We ran derived from HSE06, and from the study of a defect (r2SCAN+rVV10, against HSE06's band edges, with one trapped carrier's self-interaction removed) on a Ca-for-Ho substitution in HoSeCl [Pmmn] (remark: 4f levels left out) and found that its energy distance of the dopant acceptor level from the valence or conduction band edge, whichever is closer is 0.52 eV. When Li on Zn's site in Zn2SnO4 [P4122] is calculated with derived from HSE06, and from the study of a defect (r2SCAN, against HSE06's band edges, with one trapped carrier's self-interaction removed), the energy distance of the dopant acceptor level from the valence or conduction band edge, whichever is closer is 0.88 eV.